Computed values

According to r2SCAN, orthorhombic In₃Pd₄Ca₂ [Cmce] has a unit cell volume of 743.8 Å³ and a number of atoms in the cell of 36. At the r2SCAN level, MnSn4 [Fmmm] shows a unit cell volume of 506.8 Å³, a number of formula units Z of 4 and a volume per atom of 25.34 Å³. At the PBEsol level, triclinic Cu₄Mg₄EuCa [P1̄] shows a unit cell volume of 209.1 Å³ and a number of formula units Z of 1. According to WC, MgZnCd2O4 [Pm] has a unit cell volume (8 atoms) of 112.2 Å³. At the PBEsol level, HfTi3C2N2 [R-3m] shows a unit cell volume (hexagonal axes) of 244.4 Å³ and a number of formula units Z of 3. At the PBEsol level, monoclinic Ni₄Pd [C2/m] shows a unit cell volume of 113.1 Å³ and a number of formula units Z of 2. According to r2SCAN, Na3Sc7S12 [C2/m] has a unit cell volume of 915.6 Å³ and a number of formula units Z of 2. At the rev-vdW-DF2 level, ZnWSe4 [C2/c] shows a unit cell volume of 606.3 Å³ and a number of atoms in the cell of 24. At the MACE-MPA-0+D3(BJ) (machine-learned potential) level, monoclinic ZnMgCl₄ [P2/m] shows a unit cell volume of 131.3 Å³ and a number of formula units Z of 1. At the PET-OMat-S+D3(BJ) (machine-learned potential) level, Rb2PbCd2Se4 [C2/m] shows a unit cell volume of 553.0 Å³, a number of atoms in the cell of 18 and a volume per atom of 30.72 Å³. At the PBE level, PTaO4 [Cmmm] shows a unit cell volume (Z = 2) of 137.1 Å³. According to PET-OMat-S (machine-learned potential), rhombohedral Re₂Ba₆N₆O [R3̄] has a unit cell volume (hexagonal axes, Z = 3) of 1035 Å³. At the r²SCAN+rVV10 level, tetragonal Co₄Mo₃MgGe₄ [I4̄2m] shows a unit cell volume of 349.2 Å³ and a number of formula units Z of 2. According to SevenNet-0 (machine-learned potential), trigonal PtCo₂La₆ [P3̄1m] (remark: doubtful: it relaxed to a cell whose proportions differ from the given one's by over 8%) has a unit cell volume (9 atoms) of 285.5 Å³ and a volume per atom of 31.72 Å³. According to MACE-MPA-0+D3(BJ) (machine-learned potential), SiGe3S8 [I-42m] has a unit cell volume of 520.3 Å³ and a number of atoms in the cell of 24. At the r2SCAN level, monoclinic Cd₅MgS₄Se₂ [Cm] shows a unit cell volume of 625.4 Å³ and a number of formula units Z of 2. According to r2SCAN, orthorhombic Sn₂ZnCdO₆ [Pmc2₁] has a unit cell volume of 231.6 Å³ and a number of formula units Z of 2. At the r2SCAN level, Na2Nb2Se3S [P3m1] shows a unit cell volume of 158.1 Å³, a number of atoms in the cell of 8 and a volume per atom of 19.77 Å³. According to PBE, O2-type CoLiO₂ has a unit cell volume of 66.73 Å³, a number of atoms in the cell of 8 and a volume per atom of 8.342 Å³. According to r²SCAN+rVV10, triclinic Re₃Te₄Br [P1̄] has a unit cell volume of 423.7 Å³, a number of atoms in the cell of 16 and a volume per atom of 26.48 Å³. According to PBE, orthorhombic GeSc₂Se₂Te₂ [Imm2] has a unit cell volume of 374.5 Å³, a number of atoms in the cell of 14 and a volume per atom of 26.75 Å³. At the EAM (force field) level, Ti4TaAl5 [P4/mmm] (remark: doubtful: it relaxed to a cell whose proportions differ from the given one's by over 8%) shows a unit cell volume of 174.6 Å³ and a number of formula units Z of 1. According to r²SCAN+U, cubic MoF₃ [Pm3̄m] has a unit cell volume (4 atoms) of 69.44 Å³. At the r²SCAN+U level, hexagonal CrIn₂O₃ [P6₃/mcm] shows a unit cell volume (12 atoms) of 171.2 Å³.